| Formula | Space group | Functional | Result |
|---|---|---|---|
| Mg2Pt9Zn | P4/mmm, #123 | r2SCAN | energy above hull 0.0 meV/atom; cohesive energy 5.21 eV/atom; states at Fermi level 0.92 per eV per atom; unenhanced Sommerfeld coefficient 26.0 mJ/(mol K²); density 17.21 g/cm³; formation energy with spin-orbit coupling -0.510 eV/atom |
| LaY3Se4 | Pm-3m, #221 | r2SCAN+rVV10 | energy above hull 42 meV/atom; cohesive energy 5.57 eV/atom; states at Fermi level 0.54 per eV per atom; unenhanced Sommerfeld coefficient 10.16 mJ/(mol K²); density 6.03 g/cm³ |
| SrNiSn3 | Pmn21, #31 | r2SCAN | energy above hull 46 meV/atom; cohesive energy 3.65 eV/atom; states at Fermi level 0.35 per eV per atom; unenhanced Sommerfeld coefficient 4.15 mJ/(mol K²); density 6.74 g/cm³; formation energy with spin-orbit coupling -0.400 eV/atom |
| Mg2Cd2SeTe3 | Fmm2, #42 | PET-OMAD-S (machine-learned potential) | lowest optical phonon at the zone centre (negative if imaginary) 38.00 cm⁻¹; mean linear thermal expansion coefficient at 300 K 2.494 10⁻⁶/K; mean Grüneisen parameter at 300 K 0.237; heat capacity at constant pressure at 300 K 190.96 J/(mol K); entropy at 298.15 K 342.32 J/(mol K) |
| Hf4NiAs | I422 | r2SCAN | energy above hull 31 meV/atom; cohesive energy 6.11 eV/atom; states at Fermi level 1.04 per eV per atom; unenhanced Sommerfeld coefficient 14.70 mJ/(mol K²); density 12.74 g/cm³; formation energy with spin-orbit coupling -0.619 eV/atom |
| Ba3YRhO6 | R-3c, #167 | r2SCAN | vibrational entropy (50 K) 23 J/(mol K); vibrational entropy (100 K) 80 J/(mol K); vibrational entropy (200 K) 189 J/(mol K); vibrational entropy (298 K) 276 J/(mol K); vibrational entropy (600 K) 451 J/(mol K); vibrational entropy (1000 K) 587 J/(mol K) |
| NaHgPbAs | F-43m | r2SCAN+rVV10 | energy above hull 93 meV/atom; cohesive energy 2.19 eV/atom; states at Fermi level 0.018 per eV per atom; unenhanced Sommerfeld coefficient 0.16 mJ/(mol K²); density 8.44 g/cm³; formation energy with spin-orbit coupling -0.150 eV/atom |
| Sc2PtSn | P4/mmm, #123 | r2SCAN | energy above hull 117 meV/atom; cohesive energy 5.18 eV/atom; states at Fermi level 0.45 per eV per atom; unenhanced Sommerfeld coefficient 4.28 mJ/(mol K²); density 8.26 g/cm³; formation energy with spin-orbit coupling -0.914 eV/atom |